DFT results

[r2SCAN] CaRhSi (P21/c): reflectance at 450 nm = 49 %, reflectance at 550 nm = 45 %, reflectance at 633 nm = 51 %, reflectance at 650 nm = 51 %
[r2SCAN] Ca3MgAl8 (No. 160): reflectance at 450 nm = 64 %, reflectance at 550 nm = 60 %, reflectance at 633 nm = 62 %, reflectance at 650 nm = 63 %
[r2SCAN] Co3Rh (Pmm2): reflectance at 450 nm = 65 %, reflectance at 550 nm = 66 %, reflectance at 633 nm = 67 %, reflectance at 650 nm = 67 %
[r2SCAN] La2Y (No. 164): reflectance at 450 nm = 66 %, reflectance at 550 nm = 64 %, reflectance at 633 nm = 65 %, reflectance at 650 nm = 65 %